1. Nb3Ga2 (P4/mbm): r2SCAN meta-GGA highest phonon frequency ω_max 318 cm⁻¹, average phonon frequency 195 cm⁻¹, Debye temperature θD from the average phonon frequency 373 K, width of the widest forbidden frequency range between phonon bands 10 cm⁻¹, ZPVE 36.2 meV/atom, isochoric specific heat capacity (298 K) 0.276 J/g·K
2. KTe (Pbam), on the lattice of RbTe: HSE06 hybrid DFT calculated minimum direct energy gap 1.546 eV
3. MnGe2F6 (C2/c): r2SCAN+U manganese 3d occupation number per atom 5.1, occupied Mn 3d band center relative to the valence band maximum -1.99 eV, germanium 4s occupation number per atom 1.7, occupied Ge 4s band center relative to the valence band maximum -4.13 eV, germanium 4p occupation number per atom 1.0, occupied Ge 4p band center relative to the valence band maximum -3.78 eV
4. Na2MnGeBr6 (R3): r2SCAN+U+rVV10 Ge quadrupolar coupling constant CQ (absolute value) 0.266 MHz, highest Ge NQR frequency 0.041 MHz
5. Ba6AsP3 (R3): r2SCAN and r2SCAN+rVV10 (remark: signs depend on the cell's orientation) 13 component of the linear electro-optic tensor r 0.94 pm/V, 33 component of the linear electro-optic tensor r 0.62 pm/V, 51 component of the linear electro-optic tensor r 0.36 pm/V, 22 component of the linear electro-optic tensor r 0.19 pm/V, 41 component of the linear electro-optic tensor r -0.06 pm/V, 11 component of the linear electro-optic tensor r -0.01 pm/V
6. monoclinic HfO2, defect pair of yttrium on the hafnium site and a hydrogen interstitial defect: r2SCAN meta-GGA association energy (Y_{Hf}^-1 + H_{i}^+1 → (Y_{Hf}–H_{i})^0, positive means attraction) 0.39 eV, association energy (Y_{Hf}^-1 + H_{i}^-1 → (Y_{Hf}–H_{i})^-2, positive means attraction) -0.07 eV
7. Rb3TaO4 (Pnma): r2SCAN meta-GGA Bader volume averaged over Rb sites 26.9 Å3, Bader volume averaged over Ta sites 12.3 Å3, Bader volume averaged over O sites 20.2 Å3
8. Cs2Pr2NpSe6 (C2/m): r2SCAN+rVV10 net non-4f magnetic moment 0.00 μB per formula unit
9. A15 Mo3Ge (Pm-3n): r2SCAN meta-GGA lattice parameter along the a axis 4.935 Å [expt.: a = 4.933 Å (A15)]
10. C2Cl6Zn (P2_1/c), at 2 GPa: HSE12 calculated energy band gap 5.07 eV
11. P63/mmc Tl(10-10) on R-3c Al6Ge5(10-11): r2SCAN+rVV10 smallest cross-interface atomic separation 2.87 Å, interface dipole potential -0.654 eV
12. Y2V2O7 (01-1) (P-1), outermost layer O, subsurface 2 V: r2SCAN+U perpendicular relaxation of the outermost oxygen atoms away from the slab's central plane 1.12 Å